Simulation summary

r²SCAN+rVV10 run on Fr₂PbTe₂ [Ibam, no. 72] finished: unit cell volume (20 atoms) = 1028 Å³